1. Ni2In-type strontium fluoride: DFT (r2SCAN) electron occupation of the 2p subshell per fluorine atom 5.8, DOS-weighted average of E − E_VBM over occupied F 2p states -1.63 eV
2. ErCoGe (Pnma): DFT (r2SCAN) electron occupation of the 5d subshell per erbium atom 2.3, band center ε_5d − EF of occupied Er states -2.63 eV, electron occupation of the 3d subshell per cobalt atom 7.8, band center ε_3d − EF of occupied Co states -1.97 eV, electron occupation of the 4s subshell per germanium atom 1.3, band center ε_4s − EF of occupied Ge states -9.17 eV
3. K3PaSi2O8 (P-3m1): DFT (r2SCAN) electron occupation of the 3p subshell per potassium atom 6.0, DOS-weighted average of E − E_VBM over occupied K 3p states -12.25 eV, electron occupation of the 6d subshell per protactinium atom 1.7, DOS-weighted average of E − E_VBM over occupied Pa 6d states -3.98 eV, electron occupation of the 5f subshell per protactinium atom 1.5, DOS-weighted average of E − E_VBM over occupied Pa 5f states -2.91 eV
4. MnCu6Au5 (Immm): DFT (r2SCAN) electron occupation of the 3d subshell per manganese atom 5.5, band center ε_3d − EF of occupied Mn states -3.43 eV, electron occupation of the 3d subshell per copper atom 9.8, band center ε_3d − EF of occupied Cu states -2.65 eV, electron occupation of the 5d subshell per gold atom 9.7, band center ε_5d − EF of occupied Au states -4.99 eV